Simulation summary

formula & symmetry & functional & remark & result \\
\hline
Rb2Li5B7O14 & Ama2 & DFT (r2SCAN) & signs depend on the cell's orientation & second harmonic generation (SHG) coefficient d33 0.58 pm/V; second harmonic generation (SHG) coefficient d32 -0.42 pm/V; second harmonic generation (SHG) coefficient d31 -0.40 pm/V \\
Mg3Ga2S6 (magnesium gallium sulfide) & R3 & DFT (r2SCAN) & signs depend on the cell's orientation & second harmonic generation (SHG) coefficient d11 8.78 pm/V; second harmonic generation (SHG) coefficient d33 3.20 pm/V; second harmonic generation (SHG) coefficient d31 -2.63 pm/V; second harmonic generation (SHG) coefficient d22 -0.03 pm/V \\
AlPO4 & C2 & DFT (r2SCAN) & signs depend on the cell's orientation & second harmonic generation (SHG) coefficient d22 0.12 pm/V; second harmonic generation (SHG) coefficient d16 -0.10 pm/V; second harmonic generation (SHG) coefficient d23 -0.05 pm/V; second harmonic generation (SHG) coefficient d14 0.03 pm/V \\
SrMg3SnN4 & Cm & DFT (r2SCAN) & signs depend on the cell's orientation & second harmonic generation (SHG) coefficient d13 -16.8 pm/V; second harmonic generation (SHG) coefficient d32 -7.85 pm/V; second harmonic generation (SHG) coefficient d11 -4.61 pm/V; second harmonic generation (SHG) coefficient d31 -4.44 pm/V; second harmonic generation (SHG) coefficient d12 3.22 pm/V; second harmonic generation (SHG) coefficient d33 0.49 pm/V \\
HgZnS2 (mercury zinc sulfide) & Pmc2_1 & DFT (r2SCAN) & signs depend on the cell's orientation & second harmonic generation (SHG) coefficient d33 38.4 pm/V; second harmonic generation (SHG) coefficient d32 -21.0 pm/V; second harmonic generation (SHG) coefficient d31 -13.4 pm/V \\
SrZnB2O5 & C2 & DFT (r2SCAN) & signs depend on the cell's orientation & second harmonic generation (SHG) coefficient d16 1.41 pm/V; second harmonic generation (SHG) coefficient d22 -1.09 pm/V; second harmonic generation (SHG) coefficient d14 -1.07 pm/V; second harmonic generation (SHG) coefficient d23 0.69 pm/V \\
dravite (NaMg3Al6Si6O18(BO3)3(OH)4) & - & DFT (r2SCAN) & signs depend on the cell's orientation & second harmonic generation (SHG) coefficient d33 0.53 pm/V; second harmonic generation (SHG) coefficient d22 0.31 pm/V; second harmonic generation (SHG) coefficient d31 -0.06 pm/V \\
ZnAlPS & R3m & DFT (r2SCAN) & signs depend on the cell's orientation & second harmonic generation (SHG) coefficient d33 13.9 pm/V; second harmonic generation (SHG) coefficient d22 -10.7 pm/V; second harmonic generation (SHG) coefficient d31 -9.09 pm/V \\